{"compound": "O5Sb2", "space_group": "C2/c", "method": "DFT-PBEsol", "unit cell volume [Å³]": 325.9, "number of atoms in the cell": 28, "volume per atom [Å³]": 11.64}
{"compound": "RhSbZn", "space_group": "F-43m", "method": "DFT-PBEsol", "unit cell volume [Å³]": 221.3, "number of formula units Z": 4}
{"compound": "zinc-blende AlSb", "method": "AFQMC", "unit cell volume [Å³]": 231.0, "number of formula units Z": 4}
{"compound": "LaCuSnSeS2", "space_group": "Cmcm", "method": "DFT-r2SCAN", "unit cell volume [Å³]": 588.0, "number of atoms in the cell": 24}
{"compound": "tetragonal PtS", "method": "SevenNet-l3i5 (machine-learned potential)", "unit cell volume (Z = 2) [Å³]": 76.50}
{"compound": "AgCl3Cs4", "space_group": "P4/mmm", "method": "r²SCAN+rVV10", "unit cell volume (8 atoms) [Å³]": 285.7}
{"compound": "AgCNO", "space_group": "R3m", "method": "DFT-HSE06", "unit cell volume (hexagonal axes) [Å³]": 192.8, "number of formula units Z": 3, "volume per atom [Å³]": 16.07}
{"compound": "AlCl3", "space_group": "C2/m", "method": "DFT-r2SCAN", "unit cell volume (Z = 4) [Å³]": 373.9}
{"compound": "As3Ba", "space_group": "C2/m", "method": "DFT-PBEsol", "unit cell volume [Å³]": 426.1, "number of formula units Z": 4, "volume per atom [Å³]": 26.63}
{"compound": "Ba2IrO6Zn", "space_group": "Fm-3m", "method": "MS-B86bl", "remark": "not the ground state", "unit cell volume [Å³]": 546.0, "number of atoms in the cell": 40, "volume per atom [Å³]": 13.65}
{"compound": "Bi2GeS2Te2", "space_group": "I-4m2", "method": "DFT-PBEsol", "unit cell volume (14 atoms) [Å³]": 379.6}
{"compound": "Ba2CaO6", "space_group": "C2/c", "method": "DFT-r2SCAN", "unit cell volume [Å³]": 548.3, "number of formula units Z": 4}
{"compound": "Ge7Si4Sn3", "space_group": "R3m", "method": "GFN1-xTB (tight binding)", "unit cell volume (hexagonal axes) [Å³]": 1051, "number of atoms in the cell": 42}
{"compound": "PtRh", "space_group": "P4/mmm", "method": "MS2", "unit cell volume [Å³]": 28.62, "number of atoms in the cell": 2}
{"compound": "GeO8Si3", "space_group": "Immm", "method": "rigid-ion Morse (force field)", "unit cell volume [Å³]": 206.9, "number of formula units Z": 2}
{"compound": "As2HgSn", "space_group": "I-42d", "method": "DFT-r2SCAN", "unit cell volume [Å³]": 457.4, "number of atoms in the cell": 16}